First-principles data

r²SCAN predicts that Y7La (space group Fm-3m, no. 225) has a bulk modulus of 36 GPa.